At the DFT-r2SCAN level, the 99Ru nuclear gamma resonance (NGR) spectrum of face-centered cubic Ru shows a ruthenium isomer shift referenced to metallic ruthenium of 0.04 mm/s and a Ru quadrupole interaction eQV_zz of 0.00 mm/s.
According to r2SCAN + SOC, hole carriers in scandium rhodium gallium boride (Sc₂Rh₅GaB₂) [P4/mbm] (remark: The undoped crystal's own electrons and holes change the coefficient by 10 μV/K or more up to 10²¹ per cm³ at 300 K, up to 10²¹ at 600 K and up to 10²¹ at 900 K, and the second set's often at heavier doping and lower temperature too. Those values hang on the overlap, and on giving electrons and holes the same relaxation time. r2SCAN can close a real gap. HSE06 gives these bands no gap) has a peak τ-scaled power factor σS²/τ at 300 K of 7.0 ×10¹⁰ W/(m K² s), a peak τ-scaled power factor σS²/τ at 600 K of 16 ×10¹⁰ W/(m K² s) and a peak τ-scaled power factor σS²/τ at 900 K of 17 ×10¹⁰ W/(m K² s).
According to PET-OMat-S (machine-learned potential), Ti5WGa2 [I4/mmm] has an average volume per atom of 16.2 Å^3/atom.
At the DFT-r2SCAN level, the PtGe₂/Si(111) metal-semiconductor junction shows an interface energy per unit area of 0.61 J m⁻².
At the r2SCAN+rVV10 level, Ba3LaZr2Ti2N8 [P4mm] shows a formation enthalpy of -1.59 eV/atom.
At the DFT-r2SCAN level, MgZn2HgSe4 [Aem2] shows a hole effective mass (harmonic mean over directions) of 0.285 m_e and a ΔE vs. I-4 order of 0.441 meV/atom.
At the r2SCAN+rVV10 level, Tl₂Ca(CO₃)₂ [R-3m] shows a carbon electric field gradient (V_zz) of 3.00 ×10²¹ V/m², an asymmetry parameter η of the C EFG tensor of 0.00, an oxygen electric field gradient (V_zz) of 11.8 ×10²¹ V/m², an asymmetry parameter η of the O EFG tensor of 0.92, an O quadrupolar coupling constant C_Q (absolute value) of 7.30 MHz and a highest ν_NQR(O) of 1.95 MHz.
At the DFT-r2SCAN level, beta-LiRhO₂ shows a hydrostatic pressure coefficient of the energy gap of 11.0 meV/GPa, a computed derivative of the band gap with respect to ln V of -1.46 eV, a computed direct-gap volume deformation potential a_V of -1.45 eV and an inverse volume compressibility of 133 GPa.
According to DFT-r2SCAN, chalcopyrite ZnSiAs₂ [I-42d] has an arsenic electric field gradient (V_zz) of -14.2 ×10²¹ V/m², an asymmetry parameter η of the As EFG tensor of 0.80, an As quadrupolar coupling constant C_Q (absolute value) of 107 MHz and a highest ν_NQR(As) of 58.9 MHz.
At the DFT-r2SCAN level, SrZnOS [Cmc2₁] shows a stiffness matrix element C11 of 122 GPa, a stiffness matrix element C12 of 53.6 GPa, a stiffness matrix element C13 of 25.9 GPa, a stiffness matrix element C22 of 94.8 GPa, a stiffness matrix element C23 of 37.6 GPa and a stiffness matrix element C33 of 148 GPa.
At the DFT-r2SCAN level, tantalum nickel boride (Ta₂NiB₃) [Fmmm] shows a C_abs/V of a small sphere in water (400–700 nm) of 12 μm²/μm³ and a C_abs/V of a small sphere in water (700–1350 nm) of 5.7 μm²/μm³.
According to DFT-r2SCAN, gadolinium rhodium boride (Gd₂Rh₅B₄) [Fmmm] has a worst-axis ρ_0λ of 33.6 ×10⁻¹⁶ Ω m² and a spin polarization of the current of 34 %.
According to DFT-r2SCAN, ScCo₅Al₄ intermetallic [P4/mmm] has a Fermi-level DOS projected onto Sc 3d orbitals (per eV per Sc atom) of 0.25, a Fermi-level DOS projected onto Co 3d orbitals (per eV per Co atom) of 0.33 and a Fermi-level DOS projected onto Al 3p orbitals (per eV per Al atom) of 0.11.
At the DFT-r2SCAN level, Pt₅CuAg₂ intermetallic [I4/mmm] shows a C_abs/V of a small sphere in water (400–700 nm) of 14 μm²/μm³ and a C_abs/V of a small sphere in water (700–1350 nm) of 2.8 μm²/μm³.
At the DFT-PBEsol level, Pt₆Ag₃AuCu₄ intermetallic [P1] shows a density of states within about 0.4 eV of the Fermi energy of 0.619 states/eV per atom and an energy relative to the composition-weighted average of Pt₃Ag₂Cu₂ and Pt₃Au₂Cu₂ in their C2/m forms of -2.192 meV/atom.
At the r2SCAN+D3 level, a-Ga₈Ge₁₂Te₈₀ (remark: a learned potential made the glass) shows a per-atom formation energy of 0.005 eV/atom.
According to DFT-r2SCAN, the (41-50) surface of Mg6Zn7SnTe7Se7 [R3] has a γ_surf of 0.37 J m⁻².
According to r2SCAN + SOC, hole carriers in Ti₂GeO₆ [P4₂/mnm] has a Seebeck coefficient α for a doping density of 1e+18/cm³ at 300 K of 570 μV K⁻¹, a Seebeck coefficient α for a doping density of 1e+19/cm³ at 300 K of 372 μV K⁻¹, a Seebeck coefficient α for a doping density of 1e+20/cm³ at 300 K of 184 μV K⁻¹ and a Seebeck coefficient α for a doping density of 1e+21/cm³ at 300 K of 52 μV K⁻¹.
According to DFT-r2SCAN, lanthanum rhenium silicide (LaRe₂Si₂) [Imma] has a net spin moment of 0.00 μB per atom.
At the DFT-r2SCAN level, Sc₃Pd₅ intermetallic [Cmmm] shows an imaginary part of the interband dielectric function at 3 eV of 11 and an imaginary part of the interband dielectric function at 5 eV of 12.
According to r2SCAN, without spin-orbit coupling, over all directions, magnesium bromide (MgBr₂) [P4₂/mnm] has an electron band mass of 0.31 m_e.
According to r2SCAN with HSE06 band edges, a substitutional nitrogen impurity at the oxygen site in TiO₂(B) [C2/m] (4i site at (0.26, 0, 0.15)) has a photoluminescence linewidth at 300 K for recombination of a conduction-band electron with the defect in charge state 0 of 0.68 eV.
At the DFT-HSE06 level, Ca₂InAsN₄ [P2₁] shows a computed E_g (direct) of 2.74 eV and a mass density of 4.72 g/cc.
At the DFT-r2SCAN level, monoclinic NiCo₂Se₄ shows a computed band gap of 0.00 eV.